## SrCaIr2O6 (space group Amm2), 1 + 1 superlattice
DFT (LDA) results
density of states N(E) averaged over approximately EF ± 0.4 eV: 0.495 states/eV per atom

## InAl2CNO (space group R-3m)
MACE-MPA-0 (machine-learned potential) results
enthalpy of formation: -0.92 eV/atom

## Ru2CuAl3 (space group P4/nmm)
DFT-PBEsol results
density of states N(E) averaged over approximately EF ± 0.4 eV: 0.337 states/eV per atom
Hill-averaged shear modulus GH: 94.73 GPa
modulus of elasticity (Hill average): 243.4 GPa
elastic tensor component C11: 345.6 GPa
elastic tensor component C12: 86.97 GPa
elastic tensor component C13: 133.0 GPa

## BaAg4Ga2 (space group Cmmm)
DFT (r2SCAN) results
Ba-site Vzz: -1.56 ×10²¹ V/m²
EFG asymmetry parameter η at the Ba site: 0.06
Ba quadrupolar coupling constant CQ (absolute value): 8.89 MHz
Ba NQR frequency ν_NQR (highest line): 4.45 MHz
Ga-site Vzz: -1.20 ×10²¹ V/m²
EFG asymmetry parameter η at the Ga site: 0.19

## ordered CoGa0.5Al0.5(100) (space group Fm-3m), GaAl termination above 2 Co
DFT (r2SCAN) results
work function φ: 4.04 eV

## Ba2In3Bi2 (space group C2/m)
r²SCAN+rVV10 results
wavelength of the dip in reflectivity: 580 nm
reflectivity at the bottom of the spectral dip: 47 %

## SrMg2Bi2 (space group P-3m1)
DFT (r2SCAN) results
modulus of rigidity (G): 26 GPa
Young's modulus (Y): 62 GPa

## Pt6ZnIn (space group P4/mmm)
DFT (r2SCAN) results
stiffness matrix element C11: 291 GPa
stiffness matrix element C12: 197 GPa
stiffness matrix element C13: 195 GPa
stiffness matrix element C33: 288 GPa
stiffness matrix element C44: 92.2 GPa
stiffness matrix element C66: 92.9 GPa